Simulation summary

Compound  Space group  Method  Result
SrPt  #194  DFT-PBE  cell volume (4 atoms) 112.7 Å³; volume per atom 28.17 Å³
WTiSe4  Pmma  PBE+D3(BJ)  cell volume (Z = 2) 243.6 Å³
Gd₈O₅N₄H₂  #160  DFT (r2SCAN)  conventional cell volume (hexagonal axes) 817.9 Å³; number of formula units Z 3
CdZnTe2  P3m1  DFT-PBE  cell volume V 131.3 Å³; number of atoms in the cell 4; volume per atom 32.83 Å³
FePd₂Zn  #123  DFT-PBEsol  unit cell volume (Z = 1) 53.91 Å³
Sc₆In₄AlGa  #139  DFT-PBEsol  volume of the conventional unit cell 492.2 Å³; number of formula units Z 2
CaTiH₆  #166  hybrid DFT (HSE06)  unit cell volume (hexagonal axes) 236.7 Å³; number of atoms in the cell 24
LiAgBi₂ZrO₄Se₂  #119  MACE-MPA-0 (machine-learned potential)  conventional cell volume (Z = 2) 358.0 Å³
CoPdGeSi  #99  rev-vdW-DF2  unit-cell volume 54.10 Å³; number of formula units Z 1; volume per atom 13.52 Å³
ordered InP₀.₂₅Sb₀.₇₅  #160  DFT-PBEsol  conventional cell volume (hexagonal axes) 773.4 Å³; number of atoms in the cell 24
La₃Au₂  #167  DFT-PBEsol  conventional cell volume (hexagonal axes, 30 atoms) 858.3 Å³
Mg₂SeTe  #160  DFT-PBEsol  unit cell volume (hexagonal axes) 355.2 Å³; number of formula units Z 3